Simulation summary

Sr2TiPbO6 in P4/mmm by PBE -> conventional cell volume 141.9 Å³, number of atoms in the cell 10, volume per atom 14.19 Å³